DFT results

RhNiCuZn in F-43m was studied in r2SCAN+rVV10, where its unit-cell volume equals 193.2 Å³ and its number of formula units Z equals 4.

Within PBE, MoMnB8 in P2/m is found to have a cell volume V of 79.34 Å³ and a number of atoms in the cell of 10.

Within r2SCAN+D3(BJ), In4Ga4SSe7 in P3m1 is found to have a unit cell volume of 425.8 Å³ and a number of atoms in the cell of 16.

Pb3Zn3S4Te2 in P3m1 was studied in PBEsol, where its unit cell volume (12 atoms) equals 332.4 Å³ and its volume per atom equals 27.70 Å³.

ScAlF6 in Fm-3m was studied in r2SCAN, where its unit cell volume equals 443.5 Å³ and its number of atoms in the cell equals 32.

Ag2BiI5 in I4/m was studied in r2SCAN+rVV10, where its cell volume (Z = 2) equals 588.0 Å³ and its volume per atom equals 36.75 Å³.

Within r2SCAN, WNb2CN2 in P-6m2 is found to have a unit cell volume (Z = 1) of 64.97 Å³ and a volume per atom of 10.83 Å³.

Within rev-vdW-DF2, ZnSnAsP in Cc is found to have a volume of the conventional unit cell of 398.1 Å³ and a number of atoms in the cell of 16.

Sr3Zn6As2PSb3 in P31m was studied in revPBE, where its cell volume equals 391.5 Å³ and its number of atoms in the cell equals 15.

BaAl2Si2 in I4/mmm was studied in r2SCAN, where its unit cell volume (10 atoms) equals 230.2 Å³ and its volume per atom equals 23.02 Å³.

cubic PbF2 was studied in PBE, where its unit cell volume (12 atoms) equals 212.0 Å³.

Sr4Pd5ZnP6 in Immm was studied in r2SCAN, where its unit cell volume (32 atoms) equals 613.8 Å³.